Calculated properties

Compound; Symmetry; lab value; Method; Energy above the convex hull [meV/atom]; Cohesive energy per atom [eV per atom]; DOS at E_F [per eV per atom]; γ_band [mJ/(mol K²)]; Density ρ [g/cc]
CaPdGa6 intermetallic; No. 123; -; r²SCAN; 0.0; 3.35; 0.26; 4.96; 6.25
palladium selenide PdSe2; No. 60; PdSe2 (distorted pyrite-type orthorhombic, Pbca): density = 6.77 g/cm³; r²SCAN; 110; 3.27; 0.57; 4.05; 7.04